Calculated properties

r2SCAN meta-GGA run on Sr4Zn3Ge (Pmm2) finished: volume of the unit cell (8 atoms) = 246.9 Å³
vdW-DF3-opt2 run on TiPt2Cu (I4/mmm) finished: cell volume V (Z = 2) = 113.7 Å³
r2SCAN meta-GGA run on Ni2STe (P-4m2) finished: volume of the conventional unit cell = 74.13 Å³, number of formula units Z = 1
N12 run on chalcopyrite lithium selenogallate finished: unit cell volume = 369.3 Å³, number of atoms in the cell = 16
SevenNet-0 (machine-learned potential) run on Ba₂ZrPbO₆ (P4/mmm) finished: cell volume V (Z = 1) = 159.0 Å³, volume per atom = 15.90 Å³
DFT (PBEsol) run on Ti2RhNiAg2Al2 (F222) finished: cell volume V = 952.1 Å³, number of formula units Z = 8, volume per atom = 14.88 Å³
DFT (PBEsol) run on MgCuInTe2S (Cm) finished: unit cell volume (12 atoms) = 328.7 Å³
DFT (PBEsol) run on lithium zinc phosphate (Pnma) finished: conventional cell volume (Z = 4) = 282.2 Å³, volume per atom = 10.08 Å³
r2SCAN meta-GGA run on Nb3MnRu4 (Pmmm) finished: unit-cell volume (8 atoms) = 122.8 Å³, volume per atom = 15.35 Å³
MACE-MPA-0 (machine-learned potential) run on Ta₄C₃N (Fmm2) finished: unit cell volume = 366.5 Å³, number of atoms in the cell = 32
r2SCAN meta-GGA run on CaNbO₃ (Imma) finished: volume of the conventional unit cell = 246.8 Å³, number of atoms in the cell = 20
r2SCAN meta-GGA run on Li₄Fe₃Cr₃Sb₂O₁₆ (Cm) finished: cell volume V (56 atoms) = 574.0 Å³
r2SCAN meta-GGA run on RhSn₄S₈ (R3̄m) finished: conventional cell volume (hexagonal axes, Z = 3) = 867.0 Å³
DFT-LDA run on CoGe (P63/mmc) finished: unit cell volume = 51.31 Å³, number of formula units Z = 2
LAK run on monoclinic Nb6C5 (C2/m) finished: cell volume V = 279.9 Å³, number of atoms in the cell = 22
r2SCAN meta-GGA run on HgCrNpO6 (C2/c) finished: volume of the unit cell = 493.6 Å³, number of formula units Z = 4
HSE06 hybrid DFT run on HfPt₂Ga (P6₃/mmc) finished: volume of the unit cell (8 atoms) = 136.1 Å³
DFT-LDA run on rock-salt boron phosphide finished: unit cell volume = 77.66 Å³, number of atoms in the cell = 8
r²SCAN+D3(BJ) run on CdAlBiSe (R3m) finished: unit-cell volume (hexagonal axes) = 358.2 Å³, number of formula units Z = 3, volume per atom = 29.85 Å³
r²SCAN+rVV10 run on MnNi₆GeTe (Amm2) finished: cell volume (Z = 4) = 477.7 Å³, volume per atom = 13.27 Å³
r2SCAN meta-GGA run on Pd₄CuAg (P4/mmm) finished: cell volume V (6 atoms) = 88.32 Å³, volume per atom = 14.72 Å³
DFT (PBE) run on AlTiTaO6 (Fdd2) finished: unit cell volume = 843.1 Å³, number of formula units Z = 8
r2SCAN meta-GGA run on VAu₂ (Immm) finished: volume of the conventional unit cell (Z = 2) = 100.1 Å³, volume per atom = 16.69 Å³
GFN1-xTB (tight binding) run on TiMo2TaS8 (Pmm2) (remark: doubtful: it relaxed to a cell whose proportions differ from the given one's by over 8%) finished: unit cell volume = 206.0 Å³, number of atoms in the cell = 12